Calculated properties

CeZn2Al2 [I4/mmm] by hybrid DFT (HSE06) (remark: other calculations of this phase find no net moment) -> total spin moment per formula unit 1.02 μB